DFT results

formula	symmetry	system	functional	result	measured
Mg₂FeIrO₆	R3, rhombohedral	-	r²SCAN+U	hull distance 64 meV atom⁻¹; density of states at the Fermi level 0.08 per eV per atom; unrenormalized Sommerfeld coefficient γ0 1.9 mJ/(mol K²); D_calc 6.32 g/cm^3; formation energy E_f calculated with spin–orbit coupling (SOC) -1.951 eV/atom	-
FeTh₂S₅	C2/c, monoclinic	-	r2SCAN meta-GGA	50 K vibrational entropy 28.8 J/(mol K); 100 K vibrational entropy 86.4 J/(mol K); 200 K vibrational entropy 187.2 J/(mol K); 298 K vibrational entropy 258.4 J/(mol K); 600 K vibrational entropy 392.8 J/(mol K); 1000 K vibrational entropy 492.8 J/(mol K)	-
TaCo₅Al₄	P4/mmm, tetragonal	-	PBEsol+DMFT	electronic specific heat coefficient 10.81 mJ/(mol K²)	-
LaY₃Se₄	Pm3̄m, cubic	-	DFT (PBEsol)	coefficient of linear expansion at 300 K averaged over the three principal axes 12.79 ppm/K; average Grüneisen parameter at 300 K 1.937; Cp(300 K) 199.28 J/(mol K); S at 298.15 K 308.72 J/(mol K)	-
VFeCoGa	F-43m	-0.8% biaxial strain in the (001) plane	PBEsol+DMFT	electronic specific heat coefficient 26.420 mJ/(mol K²)	-
CdZn₂Te₃	Cc, monoclinic	-	r²SCAN+rVV10	Cv (T = 50 K) 67.8 J/(mol K); Cv (T = 100 K) 114.6 J/(mol K); Cv (T = 200 K) 139.2 J/(mol K); Cv (T = 298 K) 144.6 J/(mol K); Cv (T = 600 K) 148.2 J/(mol K); Cv (T = 1000 K) 149.4 J/(mol K)	-
CaY7	Fm-3m	-	r2SCAN meta-GGA	hull distance 97 meV atom⁻¹; atomization energy per atom 3.77 eV/atom; density of states at the Fermi level 1.00 per eV per atom; unrenormalized Sommerfeld coefficient γ0 18.88 mJ/(mol K²); D_calc 3.96 g/cm^3	-
(001)-oriented W₂Cr surface	I4/mmm, tetragonal	film thickness 13.7 Å	PBEsol+DMFT	electronic specific heat coefficient 8.145 mJ/(mol K²)	-
TiS	P63/mmc	-	PBEsol+DMFT	electronic specific heat coefficient 4.834 mJ/(mol K²)	-
Mg₂ZrO₄	C2/m, monoclinic	-	r2SCAN meta-GGA	min. optical phonon freq. at Γ (imag. as negative) 157.4 cm^-1; coefficient of linear expansion at 300 K averaged over the three principal axes 7.306 ppm/K; average Grüneisen parameter at 300 K 1.279; Cp(300 K) 130.62 J/(mol K); S at 298.15 K 116.13 J/(mol K)	-
Z-phase TaCrN	P4/nmm	(100) surface, 12.0 Å film	PBEsol+DMFT	electronic specific heat coefficient 6.405 mJ/(mol K²)	-
LaV3O9	P21/m	-	r2SCAN meta-GGA	50 K vibrational entropy 21 J/(mol K); 100 K vibrational entropy 70 J/(mol K); 200 K vibrational entropy 173 J/(mol K); 298 K vibrational entropy 257 J/(mol K); 600 K vibrational entropy 445 J/(mol K); 1000 K vibrational entropy 599 J/(mol K)	-
HfCo₇	P6̄m2, hexagonal	-	PBEsol+DMFT	electronic specific heat coefficient 61.992 mJ/(mol K²)	-
ordered Mg₁.₅Zn₀.₅In	Ibam, orthorhombic	-	r2SCAN meta-GGA	hull distance 91 meV atom⁻¹; atomization energy per atom 1.95 eV/atom; density of states at the Fermi level 0.33 per eV per atom; unrenormalized Sommerfeld coefficient γ0 2.31 mJ/(mol K²); D_calc 4.58 g/cm^3	-
La₂MgPd₃Zn₄	P4̄m2, tetragonal	-	r2SCAN meta-GGA	hull distance 54 meV atom⁻¹; atomization energy per atom 3.36 eV/atom; density of states at the Fermi level 0.49 per eV per atom; unrenormalized Sommerfeld coefficient γ0 11.6 mJ/(mol K²); D_calc 7.37 g/cm^3	-
α-Fe2O3	R-3c	-	r²SCAN+U	50 K vibrational entropy 2.5 J/(mol K); 100 K vibrational entropy 15.0 J/(mol K); 200 K vibrational entropy 51.0 J/(mol K); 298 K vibrational entropy 85.0 J/(mol K); 600 K vibrational entropy 160.0 J/(mol K); 1000 K vibrational entropy 221.0 J/(mol K)	standard entropy 87.4 J/(mol K) (haematite, 298.15 K)
AlCoCuNi	Pmmm	-	PBEsol+DMFT	electronic specific heat coefficient 15.964 mJ/(mol K²)	-
PdMn8	I4/mmm	-	PBEsol+DMFT	electronic specific heat coefficient 48.150 mJ/(mol K²)	-
Tc₅Si₃	I4/mcm, tetragonal	-	r²SCAN, harmonic	band-edge frequency ratio f_upper/f_lower of the first phononic bandgap calculated with r2SCAN (1 if no gap exists) 1; zero-point energy EZP from r2SCAN phonons 42.8 meV atom⁻¹; r2SCAN phonon entropy Sph(298 K) 216.0 J/(mol K)	-
Al2SbO6	P42/mnm	-	r2SCAN meta-GGA	50 K vibrational entropy 3.6 J/(mol K); 100 K vibrational entropy 19.8 J/(mol K); 200 K vibrational entropy 72.9 J/(mol K); 298 K vibrational entropy 127.8 J/(mol K); 600 K vibrational entropy 256.5 J/(mol K); 1000 K vibrational entropy 364.5 J/(mol K)	-
Ni₃GeS₂	P6₃/mmc, hexagonal	-	PBEsol+DMFT	electronic specific heat coefficient 14.664 mJ/(mol K²)	-
V₂Pt₉Au	P4/mmm, tetragonal	-	r2SCAN meta-GGA	hull distance 9 meV atom⁻¹; atomization energy per atom 5.69 eV/atom; density of states at the Fermi level 0.92 per eV per atom; unrenormalized Sommerfeld coefficient γ0 25.9 mJ/(mol K²); D_calc 18.81 g/cm^3; formation energy E_f calculated with spin–orbit coupling (SOC) -0.359 eV/atom	-
TaNbVWTe8	Cm	-	PBEsol+DMFT	electronic specific heat coefficient 37.50 mJ/(mol K²)	-
Ca₉Sb₃N₂	P3̄m1, trigonal	-	r²SCAN+rVV10	hull distance 37 meV atom⁻¹; atomization energy per atom 3.85 eV/atom; density of states at the Fermi level 0.20 per eV per atom; unrenormalized Sommerfeld coefficient γ0 6.6 mJ/(mol K²); D_calc 3.61 g/cm^3; formation energy E_f calculated with spin–orbit coupling (SOC) -1.142 eV/atom	-